First-principles data

Formula & Space group & Case & Theory & Remark & Result \\
\hline
HgCd$_{5}$Se$_{4}$Te$_{2}$ & No. 8 & neutral vacancy on the Te sublattice (next to 3 Cd and 1 Hg), 36-atom supercell, referenced to the pure elements & HSE & - & formation energy 1.93 eV \\
Li$_{2}$Sb & No. 190 & - & r²SCAN & - & elastic constant (C11) 81.7 GPa; elastic constant (C12) 15.6 GPa; elastic constant (C13) 4.8 GPa; elastic constant (C33) 77.3 GPa; elastic constant (C44) 15.0 GPa \\
AgC2N3 & P3121 & (10-10) surface, ending in N over C, half a plane of C2N2, N, Ag and N & r2SCAN+rVV10 & - & surface energy 0.21 J/m² \\
Ag15Cd4O20 & R3 & (10-11) surface & r²SCAN & - & surface energy 0.83 J/m² \\
C$_{6}$H$_{2}$B$_{2}$Cl$_{2}$O$_{4}$ & No. 2 & at 4 gigapascals & HSE06+D3(BJ) & doubtful & hole mass (harmonic mean over directions) 1.233 m_e \\
Ir2CoNi & C2/m & +1.5% uniaxial strain along [100], other dimensions held & MACE-MPA-0 (machine-learned potential) & without LO-TO splitting & highest zone-center phonon frequency 212 cm⁻¹ \\
DyTb$_{2}$Cs$_{3}$S$_{6}$ & No. 12 & vacancy on the Cs sublattice, Wyckoff site 4g, x = 0, y = 0.33, z = 0, growth conditions minimizing the defect's E$_{form}$ & r2SCAN+rVV10 with HSE06 band edges & further charges may be stable & formation energy with Fermi level in mid gap 0.00 eV \\
RhTiSc & No. 129 & - & r²SCAN & - & log moment slope with log volume 0.06; hydrostatic bulk modulus 122 GPa \\
Ni9Ga2Ge & P-3m1 & - & DFT-LDA & - & net magnetic moment 0.00 μB per atom \\
ZnLuCsS$_{3}$ & No. 63 & - & r2SCAN+rVV10 & - & bulk over shear modulus 1.48; longitudinal sound speed 3.68 km/s; transverse sound speed 2.20 km/s; mean sound speed 2.43 km/s; Debye temperature 245 K; minimum lattice thermal conductivity 0.51 W/(m K) \\
Bi2AlSe2BrCl4 & P-1 & (101) surface, ending in half a plane of Br over Cl, from the bulk band edges & r2SCAN+rVV10 & - & surface ionization energy 6.64 eV \\
MgZn2-type Re$_{2}$Dy & - & - & r²SCAN & - & electrons per atom (filled shells, Dy 5d) 2.3; band centre from the Fermi level (filled shells, Dy 5d) -2.38 eV; electrons per atom (filled shells, Re 5d) 5.9; band centre from the Fermi level (filled shells, Re 5d) -2.76 eV \\
a-Ge$_{49}$Te$_{51}$ & - & - & r2SCAN+rVV10 & a learned potential made the glass; this method failed its lab check; its conductivities tend to be low & Allen-Feldman thermal conductivity (600 K) 0.178 W/(m K) \\
AlSiP & No. 156 & - & r²SCAN & - & highest phonon frequency 504 cm-1; highest longitudinal phonon frequency at gamma 504 cm-1; mean phonon frequency 316 cm-1; Debye temperature of the mean phonon frequency 606 K; widest phonon gap 0 cm-1; zero point energy 58.7 meV/atom \\
Co$_{2}$Fe$_{7}$ & No. 164 & - & OFR2 & - & density 8.42 g/cm³; states at Fermi level 0.41 per eV per atom \\
AlIn$_{6}$Sb$_{7}$ & No. 44 & neutral vacancy on the In sublattice (site 2 of 3), simulation box of 28 atoms & DFT-LDA & doubtful & net spin moment of the cell 0.000 μB; largest spin moment on one atom 0.000 μB \\
Zr3O3N2 & Cmc21 & at 300 K & r²SCAN & - & lattice thermal conductivity 9.9 W/(m K); isotopically pure lattice thermal conductivity 10 W/(m K); lattice thermal conductivity in 100 nm grains 5.9 W/(m K); lattice thermal diffusivity 4.6 mm²/s; isochoric heat capacity 2.18 MJ/(m³ K); heat capacity weighted anharmonic linewidth percent of frequency 1.9 \\
PtPdB$_{2}$ & No. 119 & at 4.5 gigapascals & GGA-PBEsol & - & density of states within about 0.2 eV of the Fermi level 0.145 states/eV per atom \\
Pd$_{2}$MnF$_{8}$ & No. 15 & - & r2SCAN+U shifted to the HSE06 gap & - & refractive index at 589 nm (along b) 2.11; refractive index at 589 nm (at 18° from c) 2.64; refractive index at 589 nm (at 38° from a) 2.77 \\
CdBa$_{2}$As$_{2}$ & No. 36 & bands: hse06, direction: fastest, kelvin: 300, field: 100, length: 50, height: 0.2 & ensemble Monte Carlo (on r2SCAN's valleys corrected by HSE06, with an input set by hand) & with an input chosen by hand & maximum drift velocity of electrons 0.80 10⁷ cm/s; field at which electrons reach 90% of their maximum velocity 14 kV/cm; field at the electrons' peak velocity 19 kV/cm; fall of the electrons' velocity between the field of its maximum and twice that field 30 %; electron mobility along the field by Monte Carlo 620 cm²/(V s) \\
FeMn$_{2}$O$_{6}$ & No. 162 & - & r2SCAN+U+rVV10 & - & volume 10.4 Å³ per atom \\
Al$_{4}$Co$_{5}$V & No. 123 & - & r²SCAN & - & shear modulus 110 GPa; Young's modulus 274 GPa; Poisson ratio 0.25; density 6.51 g/cm³; hydrostatic bulk modulus 182 GPa; universal anisotropy index 0.73 \\
InZr3F13 & P-3m1 & - & r2SCAN+rVV10 & - & volume 14.4 Å³ per atom \\
tetragonal CdZnTe$_{2}$(100) [zincblende (110)]/SiC(110) [F$\bar{4}$3m] interface & - & - & r2SCAN+rVV10 & - & work of separation 1.16 J/m²; shortest distance across 2.05 Å; interface dipole -0.37 eV \\
alpha-GaF$_{3}$ & - & vacancy on the F sublattice & r2SCAN with HSE06 band edges & - & zero phonon line (hole capture at charge -1) 5.73 eV; relaxation energy (hole capture at charge -1) 2.57 eV; mean phonon energy (hole capture at charge -1) 42 meV; lower bound on the Huang Rhys factor (hole capture at charge -1) 60.5; classical barrier to nonradiative capture (hole capture at charge -1) 0.98 eV; emission peak if radiative (hole capture at charge -1) 3.17 eV \\
Cd$_{2}$Rh$_{5}$SiB$_{2}$ & No. 26 & - & r²SCAN & - & calculated band gap 0.00 eV \\
Ga$_{3}$InTeSe$_{3}$ & No. 8 & two-dimensional (2D) nanosheet, layer number N = 1 & HSE06+D3 & - & cleavage energy 0.18 J/m² \\
La3RhO6 & R-3 & - & r2SCAN shifted to the HSE06 gap & - & refractive index at long wavelengths 2.13; electronic permittivity 4.55; refractive index at 589 nm 2.19; birefringence at long wavelengths 0.098; birefringence at 589 nm 0.113; Abbe number 26 \\
Al$_{6}$NiY$_{2}$Si$_{4}$ & No. 166 & - & r²SCAN & - & wavelength (dip in reflectance) 510 nm; reflectance (dip in reflectance) 45 % \\
Al$_{2}$Ag$_{2}$Te$_{3}$S & No. 5 & - & r²SCAN & - & powder d 23.6 pm/V; largest d with pump and harmonic polarised alike 37.3 pm/V; Miller ratio 0.104 pm/V \\
SnCd$_{7}$S$_{2}$Se$_{6}$ & No. 8 & neutral vacancy on the Se sublattice (site 6 of 6), 32-atom supercell, referenced to the pure elements & HSE & doubtful: it includes the strain energy of another functional's geometry & formation energy 2.61 eV \\
Nb$_{3}$Sb$_{2}$Te$_{5}$ & No. 217 & Te-site Br, 12d site (0.25, 0.5, 0) & r2SCAN with HSE06 band edges & - & unpaired electrons (charge +1) 0.00; unpaired electrons (charge 0) 1 \\